Computed values

* amorphous C52Si36H12 at 2.365 g/cm³: r2SCAN+rVV10 (remark: a learned potential made the glass) scalar pressure P -5.8 GPa